r²SCAN+rVV10 with HSE06 band edges predicts that La substituting for Sr in monoclinic SrTe₂F₁₀ (C2/c, No. 15) (growth conditions giving the lowest defect formation energy) has a midgap formation energy of 0.74 eV.